DFT results

Within r²SCAN with independent particles and HSE06's gap, Ta2Ni3S8 (space group Pbam, No. 55) is found to have a limiting solar efficiency of a film 100 nm thick of 24.9 %.